Calculated properties

O₇P₂SnZn (P1̄) by r²SCAN -> Bader volume averaged over Zn sites 11.4 Å3, Bader volume averaged over Sn sites 23.5 Å3, Bader volume averaged over P sites 2.8 Å3, Bader volume averaged over O sites 16.0 Å3
HgAsBr (P21/m) by r²SCAN+rVV10 -> Bader volume averaged over Hg sites 26.1 Å3, Bader volume averaged over As sites 29.4 Å3, Bader volume averaged over Br sites 33.0 Å3
Bi₂Ti₈V (C2/m) by r²SCAN -> Bader volume averaged over Ti sites 15.1 Å3, Bader volume averaged over V sites 18.4 Å3, Bader volume averaged over Bi sites 31.4 Å3
LaPd₂Si (Pnma) by r²SCAN -> Bader volume averaged over La sites 20.6 Å3, Bader volume averaged over Pd sites 20.1 Å3, Bader volume averaged over Si sites 16.0 Å3